Simulation summary

SrCa2Te3 (space group Immm) (at 600 K) was studied in r2SCAN+rVV10, where its frequency at 50% cumulative lattice thermal conductivity for 100 nm grains equals 60 cm-1 and its frequency at 90% cumulative lattice thermal conductivity for 100 nm grains equals 99 cm-1.